{"formula": "Sr2MgAlIn2", "sg": "Cm", "xc": "DFT-HSE06", "conventional cell volume [Å³]": 348.6, "number of atoms in the cell": 12, "volume per atom [Å³]": 29.05}
{"formula": "Al2O3", "sg": "Pna21", "xc": "DFT-PBEsol", "volume of the conventional unit cell (Z = 8) [Å³]": 361.9, "volume per atom [Å³]": 9.048}
{"formula": "CuAg2Sn", "sg": "Fm-3m", "xc": "DFT-PBEsol", "unit cell volume (Z = 4) [Å³]": 271.8}
{"formula": "BeZnPb2As4", "sg": "C2", "xc": "DFT-PBEsol", "unit cell volume (16 atoms) [Å³]": 394.1}
{"formula": "RuIr5Ta2C4", "sg": "I4/mmm, tetragonal", "xc": "DFT-HSE06", "volume of the conventional unit cell [Å³]": 277.4, "number of atoms in the cell": 24}
{"formula": "GaAlNa2Te4", "sg": "I-42m, tetragonal", "xc": "SevenNet-l3i5+D3(BJ) (machine-learned potential)", "unit cell volume [Å³]": 434.9, "number of formula units Z": 2, "volume per atom [Å³]": 27.18}
{"formula": "corundum-type Nb2Mg4O9", "xc": "PBE0", "cell volume V (Z = 2) [Å³]": 321.6}
{"formula": "Os3RuLa2", "sg": "R-3m, rhombohedral", "xc": "DFT-PBEsol", "conventional cell volume (hexagonal axes, Z = 3) [Å³]": 335.9, "volume per atom [Å³]": 18.66}
{"formula": "Ga2ZnAg", "sg": "Cmcm, orthorhombic", "xc": "HISS", "unit cell volume [Å³]": 286.5, "number of atoms in the cell": 16, "volume per atom [Å³]": 17.91}
{"formula": "wurtzite cadmium(II) telluride", "sg": "P6_3mc, hexagonal", "xc": "DFT-PBE", "unit cell volume (Z = 2) [Å³]": 143.6, "volume per atom [Å³]": 35.89}
{"formula": "GaInZn2Rh4", "sg": "P4/mmm, tetragonal", "xc": "DFT-r2SCAN", "volume of the unit cell [Å³]": 113.0, "number of formula units Z": 1}
{"formula": "ZnBeCu2", "sg": "P4/mmm, tetragonal", "xc": "DFT-PBE", "cell volume V (4 atoms) [Å³]": 45.48, "volume per atom [Å³]": 11.37}
{"formula": "Pt3Ti", "sg": "I4/mmm, tetragonal", "xc": "DFT-r2SCAN", "unit-cell volume [Å³]": 121.7, "number of atoms in the cell": 8}
{"formula": "SnAuBa", "sg": "Imm2, orthorhombic", "xc": "DFT-r2SCAN", "volume of the conventional unit cell [Å³]": 352.4, "number of atoms in the cell": 12}
{"formula": "CuPt-ordered In2PAs", "sg": "R3m", "xc": "MACE-MPA-0 (machine-learned potential)", "conventional cell volume (hexagonal axes) [Å³]": 337.1, "number of formula units Z": 3}
{"formula": "Fe", "sg": "Fm-3m", "xc": "DFT-PBE", "remark": "doubtful", "volume of the conventional unit cell (4 atoms) [Å³]": 41.06}